DFT results

Compound & Space group & Theory & Remark & Result \\
\hline
YIr2GeP & I4mm & AM05 & - & volume of the unit cell 162.4 Å³; number of formula units Z 2 \\
FeNbBr8 & Cmcm & r2SCAN+rVV10 & - & volume of the unit cell (40 atoms) 1250 Å³ \\
Cu₂Be₂GeO₅ & P1̄, #2 & r2SCAN & - & volume of the unit cell 420.4 Å³; number of atoms in the cell 40; volume per atom 10.51 Å³ \\
CoAu₈ & I4/mmm, #139 & PBEsol & not the ground state & volume of the unit cell 295.4 Å³; number of atoms in the cell 18; volume per atom 16.41 Å³ \\